DFT results

- monoclinic RaLu2F8 (#12): DFT (r2SCAN) energy above the ground-state hull 0.0 meV per atom, cohesive energy Ec 5.91 eV atom⁻¹, ρ_calc 7.90 g/cc, formation energy with SOC -4.345 eV atom⁻¹
- hexagonal Zr2TaB6 (#191): DFT (r2SCAN) cell volume per atom 9.8 Å³/atom
- LiSi3P3 (Pmc21): DFT (r2SCAN) magnetic moment per atom 0.00 μ_B/atom
- hexagonal Y3Hf3Rh9Si2 (#189): DFT (r2SCAN) compression modulus 171 GPa
- tetragonal WO3 (#129), under +3% shear between [001] and [110]: hybrid DFT (HSE06) lowest zone-center optical phonon frequency (negative if imaginary) -189.4 cm^-1
- monoclinic La2O2(CO3) (#15): DFT (r2SCAN) elastic constant C46 0.3 GPa
- tetragonal AgCuGa4 (#123): rMGGAC average DOS within approximately ±0.2 eV of the Fermi level 0.282 states/eV per atom
- Pm-3m AuZn(110) on I41/amd HfSiO4(101): r2SCAN+rVV10 shortest interfacial contact distance 2.14 Å, interface dipole potential 1.37 eV